Computed values

nickel titanium telluride Ni2TiTe2 (P-3m1) by DFT (PBE) => net magnetic moment 0.00 μB per atom
GaAs:Be (N_Be = 10^16.95 cm⁻³, T_growth = 750 °C, anion share = 0.6) by VASP (PBEsol with hybrid band edges) => log10 of the holes per cm³ 16.93, log10 of the compensating charge per cm³ 14.19, log10 of the solubility per cm³ 20.08, supersaturation -1.26 eV
CdZn2SSe2 (I-4m2), same cell size and shape as MgZn2SSe2 by DFT (PBEsol) => mean distance to the nearest neighbour 2.406 Å, mean distance from the Cd site to its 4 nearest neighbours 2.587 Å
frankdicksonite (BaF2) by PBEsol+D3 => lowest optical phonon at the zone centre (negative if imaginary) 195.1 cm⁻¹